Calculated properties

Calculations on ZrB2O4F2 (Fmm2, No. 42) with HSE06 yield an electronic permittivity of 2.63, a lowest optical vibration at Γ of 54 cm⁻¹ and a highest vibration at Γ, with the longitudinal shift of 1566 cm⁻¹.
With r²SCAN, we obtain for BiBr3 (C2/m, No. 12) an electronic permittivity of 4.56.
With r²SCAN, we obtain for ScHO (I4_1md, No. 109) an electronic permittivity of 3.90, a lowest optical vibration of 155 cm⁻¹, a highest vibration at Γ, with the longitudinal shift of 1616 cm⁻¹, a largest principal refractive index of 1.98 and a largest principal Born charge of Sc of 3.87 e.
Calculations on KSCN (Pbcm, No. 57) with r²SCAN yield an electronic permittivity of 2.76, a lowest optical vibration at Γ of 68 cm⁻¹, a highest vibration at Γ, with the longitudinal shift of 2099 cm⁻¹ and a mean frequency of the polar vibrations of 119 cm⁻¹.
With r²SCAN, we obtain for Na2BiInS4 (P2/c, No. 13) an electronic permittivity of 8.44, a lowest optical vibration of -48 cm⁻¹, a highest vibration at Γ, with the longitudinal shift of 309 cm⁻¹, a largest principal refractive index of 3.03 and a mean Born charge of In of 4.86 e.
Calculations on LiCuS (Cmcm, No. 63) with r²SCAN yield an electronic permittivity of 7.17, a lowest optical vibration at Γ of -107 cm⁻¹ and a highest vibration at Γ, with the longitudinal shift of 447 cm⁻¹.
Calculations on BiPaO4 (R-3m, No. 166) with r²SCAN yield an electronic permittivity of 6.19, a lowest optical vibration at Γ of 51 cm⁻¹, a highest vibration at Γ, with the longitudinal shift of 593 cm⁻¹ and a mean frequency of the polar vibrations of 74 cm⁻¹.
With r²SCAN, we obtain for MoO3 (P2_1, No. 4) an electronic permittivity of 5.41. Experiment gives MoO3 (Pnma) an electronic permittivity of 5.7.
Calculations on Na2(BF4)F (I4_1/amd, No. 141) with r²SCAN yield an electronic permittivity of 1.69.
Calculations on Bi2ZrB2O8 (R-3m, No. 166) with r²SCAN yield an electronic permittivity of 5.91.
Calculations on BaMg2Se2S (Cmc2_1, No. 36) with r²SCAN yield an electronic permittivity of 4.11, a lowest optical vibration at Γ of 28 cm⁻¹, a highest vibration at Γ, with the longitudinal shift of 381 cm⁻¹ and a mean frequency of the polar vibrations of 96 cm⁻¹.
With r²SCAN, we obtain for Bi2Si3O6(BO3)2 (I213) an electronic permittivity of 3.00, a lowest optical vibration at Γ of 55 cm⁻¹ and a highest vibration at Γ, with the longitudinal shift of 1385 cm⁻¹.
Calculations on orthorhombic SnCl2 (Pnma, No. 62) with r²SCAN yield an electronic permittivity of 4.34, a lowest optical vibration at Γ of 11 cm⁻¹ and a highest vibration at Γ, with the longitudinal shift of 268 cm⁻¹.
Calculations on CsKNb2O6 (R3m, No. 160) with r²SCAN yield an electronic permittivity of 4.58, a lowest optical vibration at Γ of 142 cm⁻¹, a highest vibration at Γ, with the longitudinal shift of 856 cm⁻¹ and a mean frequency of the polar vibrations of 311 cm⁻¹.
With r²SCAN, we obtain for Tl2Ac2SnTe5 (Cm, No. 8) an electronic permittivity of 9.81.
With r²SCAN, we obtain for AgPO3 (P2_1/c, No. 14) an electronic permittivity of 3.17.
Calculations on ScC2O4Br3 (C2/m, No. 12) with r²SCAN yield an electronic permittivity of 2.90.
With r²SCAN, we obtain for Nb9O21(PO4) (C2) an electronic permittivity of 4.94, a lowest optical vibration of 70 cm⁻¹, a highest vibration at Γ, with the longitudinal shift of 1111 cm⁻¹, a largest principal refractive index of 2.22 and a largest principal Born charge of Nb of 9.02 e.
With r²SCAN, we obtain for Na2TeO4 (Imma, No. 74) an electronic permittivity of 2.80, a lowest optical vibration at Γ of 105 cm⁻¹, a highest vibration at Γ, with the longitudinal shift of 839 cm⁻¹, a lowest polar vibration of 124 cm⁻¹ and a static birefringence of 1.68.
Calculations on NaAlS2 (C2/c) with r²SCAN yield an electronic permittivity of 3.90.
Calculations on K2ZrAs2O6 (R-3m, No. 166) with r²SCAN yield an electronic permittivity of 3.47, a lowest optical vibration at Γ of 57 cm⁻¹ and a highest vibration at Γ, with the longitudinal shift of 767 cm⁻¹.
Calculations on Cs2ZrF6 (P-3m1) with r²SCAN yield an electronic permittivity of 2.25, a lowest optical vibration at Γ of 57 cm⁻¹ and a highest vibration at Γ, with the longitudinal shift of 568 cm⁻¹.
With r²SCAN, we obtain for rhombohedral Bi2Te3 (R-3m, No. 166) an electronic permittivity of 24.24. In the lab, it shows an electronic permittivity of 85 (in the basal plane).
With r²SCAN, we obtain for TaPtTl (F-43m) an electronic permittivity of 20.79, a lowest optical vibration at Γ of 129 cm⁻¹ and a top vibration frequency of 187 cm⁻¹.